Simulation summary

We ran dielectric-dependent PBE0 on amorphous Ti0.7Zr0.3O2 on InSb (remark: a learned potential made the glass; this method failed its lab check) and found that its theoretical band gap of the dielectric is 4.610 eV.

We ran dielectric-dependent PBE0 on an a-Ca0.8B0.2O1.1/GaN gate stack (remark: a learned potential made the glass) and found that its theoretical band gap of the dielectric is 5.469 eV.

When an a-Ho2O3/1L WSe2 gate stack is calculated with dielectric-dependent PBE0 (remark: a learned potential made the glass; this method failed its lab check; 4f levels left out), the theoretical band gap of the dielectric is 5.244 eV.

We ran dielectric-dependent PBE0 on an a-In0.7Er0.3O1.5/GaN gate stack (remark: a learned potential made the glass; 4f levels left out) and found that its theoretical band gap of the dielectric is 3.349 eV.

We ran dielectric-dependent PBE0 on amorphous Er0.9Si0.1O1.13N0.28 on GaN (remark: a learned potential made the glass; 4f levels left out) and found that its theoretical band gap of the dielectric is 4.185 eV.

We ran dielectric-dependent PBE0 on an a-Hf0.9Si0.1O2/1L WSe2 gate stack (remark: a learned potential made the glass; this method failed its lab check) and found that its theoretical band gap of the dielectric is 6.480 eV.